Simulation summary

| formula | space group | case | theory | carbon adsorption energy calculated with the RPBE functional [eV] | *CH<sub>3</sub> adsorption energy ΔE from RPBE [eV] | RPBE-calculated ΔE<sub>ads</sub>(C) − ΔE<sub>ads</sub>(CH<sub>3</sub>) [eV] |
|---|---|---|---|---|---|---|
| tetragonal Hf<sub>2</sub>Pd | I4/mmm, no. 139 | (001) surface plane | RPBE | 0.937 | 0.48 | 0.46 |